Calculated properties

r²SCAN+U ΔSCF, scaled to measurement predicts that BaLuHO₂ (Imma, No. 74) has an estimated position of the lowest-energy 4f–5d absorption of trivalent cerium of 1.88 eV.
r²SCAN+U ΔSCF, scaled to measurement gives Ba₄Sr₄Y₄Al₃SiO₁₇N₂F (Cm, No. 8) (site: Y2) an estimated position of the lowest-energy 4f–5d absorption of trivalent cerium of 2.19 eV.
r²SCAN+U ΔSCF, scaled to measurement predicts that barytocalcite BaCa(CO₃)₂ has an estimated position of the lowest-energy 4f–5d absorption of trivalent cerium of 3.53 eV.
r²SCAN+U ΔSCF, scaled to measurement predicts that calcium magnesium tungsten oxide (CaMgW₂O₈) (P2₁/c, No. 14) has an estimated position of the lowest-energy 4f–5d absorption of trivalent cerium of 3.40 eV.
r²SCAN+U ΔSCF, scaled to measurement predicts that langasite-type La₃Zn₃Ge₂SbO₁₄ has an estimated position of the lowest-energy 4f–5d absorption of trivalent cerium of 3.35 eV.